Simulation summary

compound & space group & method & cell volume V (hexagonal axes) [Å³] & number of atoms in the cell & volume per atom [Å³] \\
\hline
Ta$_2$Hf$_3$Mg$_2$N$_8$H$_2$ & R$\bar{3}$m & r2SCAN & 534.5 & 51 & 10.48 \\